Cl$_{12}$TcTe$_2$ (R$\bar{3}$m, No. 166) by r2SCAN+rVV10 → magnetic moment 0.00 μB/formula unit
NbO$_4$V (I4$_1$md, No. 109) by DFT-PBE → total magnetic moment 2.00 μB/formula unit